Simulation summary

With HSE06, we obtain for a Cl-for-O substitution in BiMg2O2(PO4) (Pnma, no. 62) (site 8d at 0.0 0.5 0.83) an E(0/+1) - E_VBM of 4.23 eV, an E_CBM - E(0/+1) of 0.85 eV, an E(-1/0) - E_VBM of 4.68 eV and an E_CBM - E(-1/0) of 0.40 eV.